First-principles data

Compound & Symmetry & Case & Functional & Remark & Result \\
\hline
Zn2Sn2Sb3As & C2, #5 & positive charge carriers (holes) & r2SCAN with spin–orbit coupling & The undoped crystal's own electrons and holes change the coefficient by 10 μV/K or more up to 10¹⁸ per cm³ at 300 K, up to 10¹⁹ at 600 K and up to 10²⁰ at 900 K, and the second set's often at heavier doping and lower temperature too. Those values, of which some even have their sign reversed, hang on the gap, and on giving electrons and holes the same relaxation time. r2SCAN usually makes a gap too narrow. HSE06 gives these bands a gap of 0.35 eV & maximum PF/τ at 300 K with a Seebeck coefficient of at least 100 μV/K in magnitude 3.9 ×10¹⁰ W/(m K² s); maximum PF/τ at 600 K with a Seebeck coefficient of at least 100 μV/K in magnitude 14 ×10¹⁰ W/(m K² s); maximum PF/τ at 900 K with a Seebeck coefficient of at least 100 μV/K in magnitude 33 ×10¹⁰ W/(m K² s) \\
cadmium metavanadate (CdV2O6) & C2/m, #12 & positive charge carriers (holes) & HSE06 with spin–orbit coupling & - & highest power factor normalised by the relaxation time at 300 K 27 ×10¹⁰ W/(m K² s); highest power factor normalised by the relaxation time at 600 K 32 ×10¹⁰ W/(m K² s); highest power factor normalised by the relaxation time at 900 K 34 ×10¹⁰ W/(m K² s) \\
Na2PtO2 & Immm & holes & HSE06 with spin–orbit coupling & - & highest power factor normalised by the relaxation time at 300 K 36 ×10¹⁰ W/(m K² s); highest power factor normalised by the relaxation time at 600 K 57 ×10¹⁰ W/(m K² s); highest power factor normalised by the relaxation time at 900 K 64 ×10¹⁰ W/(m K² s) \\
Bi4Te5Se & C2/m, #12 & positive charge carriers (holes) & HSE06 with spin–orbit coupling & - & highest power factor normalised by the relaxation time at 300 K 3.7 ×10¹⁰ W/(m K² s); highest power factor normalised by the relaxation time at 600 K 4.1 ×10¹⁰ W/(m K² s); highest power factor normalised by the relaxation time at 900 K 1.8 ×10¹⁰ W/(m K² s) \\
MgCd4O5 & I-4, #82 & electron transport & HSE06 with spin–orbit coupling & - & highest power factor normalised by the relaxation time at 300 K 1.9 ×10¹⁰ W/(m K² s); highest power factor normalised by the relaxation time at 600 K 5.3 ×10¹⁰ W/(m K² s); highest power factor normalised by the relaxation time at 900 K 9.6 ×10¹⁰ W/(m K² s) \\
MgGaAlTe4 & I-4 & holes & r2SCAN with spin–orbit coupling & - & highest power factor normalised by the relaxation time at 300 K 8.2 ×10¹⁰ W/(m K² s); highest power factor normalised by the relaxation time at 600 K 23 ×10¹⁰ W/(m K² s); highest power factor normalised by the relaxation time at 900 K 37 ×10¹⁰ W/(m K² s) \\
gallium(III) telluride (Ga2Te3) & Cc, #9 & positive charge carriers (holes) & HSE06 with spin–orbit coupling & - & highest power factor normalised by the relaxation time at 300 K 4.4 ×10¹⁰ W/(m K² s); highest power factor normalised by the relaxation time at 600 K 14 ×10¹⁰ W/(m K² s); highest power factor normalised by the relaxation time at 900 K 24 ×10¹⁰ W/(m K² s) \\
yttrium scandate (YScO3) & R-3, #148 & electron transport & HSE06 with spin–orbit coupling & - & highest power factor normalised by the relaxation time at 300 K 25 ×10¹⁰ W/(m K² s); highest power factor normalised by the relaxation time at 600 K 54 ×10¹⁰ W/(m K² s); highest power factor normalised by the relaxation time at 900 K 70 ×10¹⁰ W/(m K² s) \\
NaGaCr2O8 & C2/m, #12 & electron transport & HSE06 with spin–orbit coupling & - & highest power factor normalised by the relaxation time at 300 K 13 ×10¹⁰ W/(m K² s); highest power factor normalised by the relaxation time at 600 K 24 ×10¹⁰ W/(m K² s); highest power factor normalised by the relaxation time at 900 K 29 ×10¹⁰ W/(m K² s) \\
HgCdTe2 & Cm, #8 & electron transport & r2SCAN with spin–orbit coupling & The undoped crystal's own electrons and holes change the coefficient by 10 μV/K or more up to 10¹⁸ per cm³ at 600 K and up to 10¹⁸ at 900 K, and the second set's often at heavier doping and lower temperature too. Those values hang on the gap, and on giving electrons and holes the same relaxation time. r2SCAN usually makes a gap too narrow. HSE06 gives these bands a gap of 0.46 eV & highest power factor normalised by the relaxation time at 300 K 0.48 ×10¹⁰ W/(m K² s); highest power factor normalised by the relaxation time at 600 K 1.8 ×10¹⁰ W/(m K² s); highest power factor normalised by the relaxation time at 900 K 3.8 ×10¹⁰ W/(m K² s) \\
titanium disulfide (TiS2) & R-3m, #166 & electron transport & r2SCAN with spin–orbit coupling & The undoped crystal's own electrons and holes change the coefficient by 10 μV/K or more up to 10¹⁹ per cm³ at 300 K, up to 10²⁰ at 600 K and up to 10²⁰ at 900 K, and the second set's often at heavier doping and lower temperature too. Those values, of which some even have their sign reversed, hang on the gap, and on giving electrons and holes the same relaxation time. r2SCAN usually makes a gap too narrow. HSE06 gives these bands a gap of 0.61 eV & highest power factor normalised by the relaxation time at 300 K 21 ×10¹⁰ W/(m K² s); highest power factor normalised by the relaxation time at 600 K 59 ×10¹⁰ W/(m K² s); highest power factor normalised by the relaxation time at 900 K 88 ×10¹⁰ W/(m K² s) \\
Sn5TeS4 & C2/m, #12 & positive charge carriers (holes) & HSE06 with spin–orbit coupling & - & highest power factor normalised by the relaxation time at 600 K 18 ×10¹⁰ W/(m K² s) \\
PrP5 & P21/m & holes & r2SCAN with spin–orbit coupling & The undoped crystal's own electrons and holes change the coefficient by 10 μV/K or more up to 10¹⁸ per cm³ at 300 K, up to 10²⁰ at 600 K and up to 10²⁰ at 900 K, and the second set's often at heavier doping and lower temperature too. Those values, of which some even have their sign reversed, hang on the gap, and on giving electrons and holes the same relaxation time. r2SCAN usually makes a gap too narrow. In the DFT code and without spin-orbit coupling, HSE06 gives these bands a gap of 0.53 eV & maximum PF/τ at 300 K with a Seebeck coefficient of at least 100 μV/K in magnitude 4.8 ×10¹⁰ W/(m K² s) \\
Sm4O4Se3 & Amm2, #38 & positive charge carriers (holes) & r2SCAN with spin–orbit coupling & - & highest power factor normalised by the relaxation time at 300 K 43 ×10¹⁰ W/(m K² s); highest power factor normalised by the relaxation time at 600 K 86 ×10¹⁰ W/(m K² s); highest power factor normalised by the relaxation time at 900 K 110 ×10¹⁰ W/(m K² s) \\